Task: estimate the rev-vdW-DF2 result for O3Sn2Zn (P4mm, #99).
Answer: effective mass of electrons 0.92 m_e

Q: What does HSEsol give for Ag2BeSnTe4 (I-4, #82)?
A: The calculated Eg (direct) is 1.22 eV, the volumetric mass density is 6.07 g/cm3 and the E_compound − E_competing phases is -7 meV atom⁻¹.

Q: What does HSE06 give for substitutional Sn on the Si site at the C54-TiSi2(311)/Si(111) interface (1.3 x 10^14 cm^-2) (remark: the contact is strongly strained; an idealized interface; the same calculation in r2SCAN failed its lab check)?
A: The ΔE vs. main interface site (Si site, Si interior) is 0.48 eV, the ΔE (substituting for Si in Si atomic layer 3, relative to the main interface site) is 0.28 eV, the solute energy relative to the main interface site (Si site, second atomic layer on the Si side) is 0.02 eV, the relative energy E_rel on a lattice site in the 1st atomic plane of Si (main interface site taken as zero) is 0.00 eV and the impurity energy on the silicon sublattice deep inside the C54-TiSi2 layer, measured from the main interface site is 0.82 eV.

Task: estimate the WC result for Au3Cd (Pm-3m, #221).
Answer: density of states within about 0.2 eV of the Fermi energy 0.319 states/eV per atom

Q: What does r2SCAN+rVV10 with HSE06 band edges give for Te on Cd's site in CdZnTe2 (I-42d)?
A: The emission linewidth at 300 K for hole capture by the -1 charge state is 0.46 eV.

Task: estimate the r2SCAN result for BaAu2(SO4)4 (C2/m) (at 600 K).
Answer: a-axis lattice thermal conductivity of a single 100 nm grain 0.43 W m⁻¹ K⁻¹ and lattice contribution to the thermal conductivity along c within one grain of size 100 nm 0.63 W m⁻¹ K⁻¹

Task: estimate the r2SCAN+rVV10 result for C26H46Si2 (P-1, #2).
Answer: average volume of silicon atoms by Bader partitioning 4.4 Å3, average volume of carbon atoms by Bader partitioning 10.6 Å3 and average volume of hydrogen atoms by Bader partitioning 6.8 Å3

Task: estimate the r2SCAN result for Heusler Co2SnZr.
Answer: volumetric mass density 8.87 g/cm3, E_compound − E_competing phases -39 meV atom⁻¹, E_coh 5.00 eV atom⁻¹ and density of states at the Fermi level 0.19 per eV per atom
In experiments on it, the density is 8.99 g/cm³ (AlCu2Mn type, X-ray density).